DFT results

At the r2SCAN level, NbRhSn (space group F-43m) shows a volume of the conventional unit cell (Z = 4) of 234.4 Å³.
According to HSE06, Mg4Au4Al3Ga (space group P-43m) has a conventional cell volume of 240.0 Å³ and a number of formula units Z of 1.
At the r2SCAN level, InMgBiH6 (space group P3m1) shows a cell volume of 136.6 Å³ and a number of formula units Z of 1.
At the MACE-MPA-0 (machine-learned potential) level, AgSbSeTe (space group P3m1) shows a unit-cell volume of 108.5 Å³, a number of formula units Z of 1 and a volume per atom of 27.11 Å³.